DFT results

Co<sub>2</sub>GeNSr [Cmcm]; r2SCAN meta-GGA (remark: metallic, and in good metals electrons carry most of the heat); bulk over shear modulus 1.51; longitudinal sound speed 5.54 km/s; transverse sound speed 3.28 km/s; mean sound speed 3.64 km/s; Debye temperature 442 K; minimum lattice thermal conductivity 1.1 W/(m K)
CoErGe [Pnma]; r2SCAN meta-GGA (remark: metallic, and in good metals electrons carry most of the heat); bulk over shear modulus 1.44; longitudinal sound speed 4.49 km/s; transverse sound speed 2.70 km/s; mean sound speed 2.98 km/s; Debye temperature 344 K; minimum lattice thermal conductivity 0.83 W/(m K)